formula; symmetry; theory; long-wavelength birefringence in the independent-particle approximation; static refractive index in the independent-particle approximation
InSiS3; P-31m; r2SCAN+rVV10 with independent particles and HSE06's gap, at long wavelengths; 0.193; 2.54
Ta2V4O9; #60; r2SCAN+U with independent particles and r2SCAN+U's gap, at long wavelengths; 0.099; 2.49
AgPtPS2; #36; r2SCAN with independent particles and HSE06's gap, at long wavelengths; 0.058; 3.59